formula, symmetry, theory, result
orthorhombic TmB₃O₆, Ibam, r²SCAN, unit-cell volume (Z = 4) 379.2 Å³
cubic CrSe₂, Fd3̄m, r2SCAN+rVV10, unit cell volume (48 atoms) 994.6 Å³
MoMn3Cu2C, Fd-3m, GGA-PBE, unit-cell volume (112 atoms) 1333 Å³
tetragonal Ba₂SeO₅, I4mm, r²SCAN, unit cell volume (Z = 2) 274.4 Å³
cubic Cs₂SiH₆, Fm3̄m, GGA-PBEsol, volume of the unit cell (Z = 4) 576.6 Å³
Pt2In3, C2/m, GGA-PBEsol, volume of the unit cell 198.2 Å³; number of atoms in the cell 10
tetragonal SnHgAs₂, I4̄2d, r2SCAN+rVV10, volume of the unit cell (Z = 4) 449.6 Å³
orthorhombic AlGaTi₂, Pmmm, r²SCAN, conventional cell volume 62.93 Å³; number of atoms in the cell 4
rhombohedral CuBa₂O₂F, R3̄m, r²SCAN, "unit cell volume (hexagonal axes, 18 atoms) 387.2 Å³; volume per atom 21.51 Å³"
orthorhombic SnGa₂ZnN₄, Pmm2, r²SCAN, unit cell volume 99.56 Å³; number of formula units Z 1
monoclinic CrFeCs₂Cl₆, C2/m, r2SCAN+U, conventional cell volume 570.2 Å³; number of atoms in the cell 20; volume per atom 28.51 Å³
AuPb2Ge2, Aea2, SevenNet-0 (machine-learned potential), conventional cell volume (20 atoms) 497.3 Å³
monoclinic SrS₂, C2/c, r²SCAN, volume of the unit cell (12 atoms) 308.2 Å³
hexagonal HfZr₄SiN₂, P6̄m2, MACE-MPA-0 (machine-learned potential), cell volume V 134.4 Å³; number of atoms in the cell 8; volume per atom 16.80 Å³
orthorhombic Zr₂MgN₃, Immm, r²SCAN, unit cell volume 139.0 Å³; number of atoms in the cell 12
tetragonal Rh₆TiHf, P4/mmm, GGA-PBEsol, volume of the unit cell (8 atoms) 114.0 Å³
tetragonal SnBaOTe, P4/nmm, r²SCAN, unit cell volume (8 atoms) 239.8 Å³
PbVS3, Cmc21, SevenNet-0 (machine-learned potential), volume of the unit cell (Z = 4) 476.0 Å³
tetragonal YGaN₂, P4/mmm, GGA-PBE, cell volume (Z = 1) 51.45 Å³
cubic Al₄MgLi, F4̄3m, GGA-PBEsol, conventional cell volume 441.9 Å³; number of atoms in the cell 24
CuGaTe2, P4/mmm, GGA-PBE, cell volume V 93.95 Å³; number of formula units Z 1
PdCuGa4, P4/mmm, r²SCAN, conventional cell volume (Z = 1) 99.45 Å³
hexagonal LiKRbP, P6₃mc, PET-OMat-S (machine-learned potential), unit cell volume (Z = 2) 267.2 Å³
tetragonal Sr₂K₃P, P4/nmm, r²SCAN, volume of the conventional unit cell (Z = 2) 625.2 Å³